Simulation summary

Calculations on ZrAg in Pm-3m with rVV10 yield a cell volume of 41.32 Å³, a number of formula units Z of 1 and a volume per atom of 20.66 Å³.
With PET-OMAD-S+D3(BJ) (machine-learned potential), we obtain for rock-salt GaN in Fm-3m a cell volume of 73.88 Å³ and a number of formula units Z of 4.
With r2SCAN+D4, we obtain for AlSb in R-3m a cell volume (hexagonal axes) of 280.8 Å³ and a number of atoms in the cell of 12.
Calculations on YGaGe in P3m1 with SevenNet-l3i5 (machine-learned potential) yield a cell volume (Z = 1) of 63.70 Å³.